DFT results

Hf2Ni6B (#225); r2SCAN; unit-cell volume: 432.1 Å³; number of atoms in the cell: 36
ZrPd5Ga2 (I4/mmm); r2SCAN; volume of the unit cell (16 atoms): 243.4 Å³